First-principles data

Mo₃WS₈ (Pmm2); PBE+D3(BJ); conventional cell volume (12 atoms): 207.6 Å³
Pb₄Ti₂Sb₂O₁₃ (P1); r2SCAN+rVV10; conventional cell volume: 282.0 Å³; number of atoms in the cell: 21; volume per atom: 13.43 Å³
LuNiIn₂ (Cmcm); DFT-PBEsol; conventional cell volume: 311.3 Å³; number of atoms in the cell: 16
Cu₃SeF₈ (C222); DFT-PBEsol; conventional cell volume: 338.9 Å³; number of formula units Z: 2
SrSn₂As₂ (R3̄m); DFT (r2SCAN); conventional cell volume (hexagonal axes): 420.6 Å³; number of formula units Z: 3; volume per atom: 28.04 Å³
La2Ni4Sb2CN (C2/m); DFT (r2SCAN); conventional cell volume (Z = 2): 332.1 Å³
Sc6Si (P21); DFT (r2SCAN); conventional cell volume: 1288 Å³; number of atoms in the cell: 56; volume per atom: 23.00 Å³
Sc2ZrIn (P4/mmm); DFT-PBEsol; conventional cell volume (Z = 1): 89.21 Å³
Fe14CoPt (I4/mmm); MACE-MPA-0 (machine-learned potential); conventional cell volume: 389.4 Å³; number of formula units Z: 2
Rb₃O₄F (I4/mmm); DFT-PBEsol; conventional cell volume: 317.3 Å³; number of formula units Z: 2; volume per atom: 19.83 Å³
cristobalite-type GeO₂ (P4₁2₁2); DFT (r2SCAN); conventional cell volume (12 atoms): 176.3 Å³
Ga₃Al₃P₂As₄ (P3m1); GFN1-xTB (tight binding); conventional cell volume: 269.1 Å³; number of formula units Z: 1
Hf₅Hg₄Al (P4/mmm); DFT-PBEsol; conventional cell volume (Z = 1): 197.8 Å³
TiNb2Co2NiSi3 (P21/c); DFT (r2SCAN); conventional cell volume: 472.3 Å³; number of formula units Z: 4
MgCd₄ZnS₆ (P3m1); DFT-PBEsol; conventional cell volume: 281.7 Å³; number of formula units Z: 1
KNaBaSn (F-43m); DFT-PBEsol; conventional cell volume (16 atoms): 551.1 Å³; volume per atom: 34.44 Å³